- chromium diboride (P6_3/mmc, No. 194): r2SCAN meta-GGA softest optical mode frequency at q = 0 (negative if unstable) 157.7 cm^-1
- BaMgTe2 (R3m, No. 160): r2SCAN meta-GGA (remark: doubtful) electron effective mass 0.60 m_e
- BaPtAu4 (Cmmm, No. 65), pressure: 2 GPa: optB88-vdW density of states within about 0.2 eV of the Fermi energy 0.296 states/eV per atom
- Cs2LiAlF6 (Fm-3m, No. 225): HSE06 hybrid DFT calculated lowest direct bandgap 9.40 eV
- Mn2SnS4 (Cmmm, No. 65): r2SCAN meta-GGA enthalpy of formation -0.83 eV per atom
- CuScAs2O7 (C2, No. 5), electrons: r²SCAN+SOC (remark: The undoped crystal's own electrons and holes change the coefficient by 10 μV/K or more up to 10¹⁸ per cm³ at 600 K and up to 10¹⁹ at 900 K, and the second set's often at heavier doping and lower temperature too. Those values hang on the gap, and on giving electrons and holes the same relaxation time. r2SCAN usually makes a gap too narrow. HSE06 gives these bands a gap of 2.11 eV) thermopower at 900 K for a doping level of 1e+18 cm⁻³ -301 μV/K, thermopower at 900 K for a doping level of 1e+19 cm⁻³ -287 μV/K, thermopower at 900 K for a doping level of 1e+20 cm⁻³ -162 μV/K
- IrInGe (P4/nmm): r2SCAN meta-GGA reflectivity (450 nm) 46 %, reflectivity (550 nm) 45 %, reflectivity (633 nm) 55 %, reflectivity (650 nm) 60 %
- Ti2RhAu (P4/mmm, No. 123): r2SCAN meta-GGA Im ε_inter at ħω = 0.5 eV 57, Im ε_inter at ħω = 0.75 eV 40, Im ε_inter at ħω = 1 eV 44, Im ε_inter at ħω = 1.25 eV 38, Im ε_inter at ħω = 1.5 eV 30, Im ε_inter at ħω = 2 eV 18
- BeInSiN3 (Cc, No. 9): HSE06 hybrid DFT calculated lowest direct bandgap 4.07 eV, calculated band-gap energy (incl. SOC) 3.76 eV
- ScGeIO6 (P312), on the lattice of ScPbIO6: WC softest optical mode frequency at q = 0 (negative if unstable) -114.2 cm^-1
- Sc6PtSe2 (P-62m, No. 189): r2SCAN meta-GGA optical dielectric constant (real part, 633 nm) -4.8, absorptive part ε_2 of the complex permittivity for 633 nm light 17
- BaAgSi3 (I4mm, No. 107): DFT (PBEsol) softest optical mode frequency at q = 0 (negative if unstable) 109.0 cm^-1, phonon resistivity ρ_ph perpendicular to c at T = 300 K 12.66 μΩ-cm, c-axis electron-phonon resistivity at 300 K 64.59 μΩ-cm, electron-phonon coupling constant λ 0.357, electronic MFP λ_e (T = 300 K) 11.43 nm